DFT results

SrRhSi in P4/nmm
functional: BEEF-vdW
volume: 24.8 Å³/atom

Mg$_{4}$TeSe$_{3}$ in R-3m
functional: derived from diffusion Monte Carlo on cohesion (with LDA's fixed nodes) and from the RPA on formation and cohesion (on r²SCAN's orbitals)
shortfall of the RPA's cohesive energy: 0.19 eV per atom

Ni$_{6}$Zn$_{5}$Ge in Cmmm
functional: DFT-r2SCAN
interband ε2 (0.5 eV): 44
interband ε2 (0.75 eV): 19
interband ε2 (1 eV): 13
interband ε2 (1.25 eV): 14
interband ε2 (1.5 eV): 15
interband ε2 (2 eV): 11

sodium trititanate in P2$_{1}$/m
functional: vdW-DF3-opt2
energy of formation: -2.96 eV/atom
measured: formation enthalpy = -3489.5 kJ/mol (298 K)